{"compound": "film of largely disordered NiTa on a-Al2O3", "method": "r2SCAN with HSE06 band edges", "remark": "a learned potential made the glass; doubtful", "hole Schottky barrier [eV]": 4.425}
{"compound": "KAl9O14", "space_group": "P21/c", "method": "hybrid DFT (HSE06)", "calculated minimum direct band gap [eV]": 6.06, "calculated band gap including spin-orbit coupling [eV]": 6.05}
{"compound": "HfFeIrIn", "space_group": "No. 216", "system": "+1.2% biaxial strain in the (110) plane", "method": "PET-MAD-S 1.6 (machine-learned potential)", "minimum optical phonon frequency ω_min at the Γ point (imaginary modes negative) [cm-1]": 154.3}
{"compound": "TaNbB4", "space_group": "Immm", "method": "DFT (r2SCAN)", "shortest B–B distance [angstrom]": 1.79, "Nb–B nearest-neighbor distance [angstrom]": 2.44, "Ta–B nearest-neighbor distance [angstrom]": 2.44}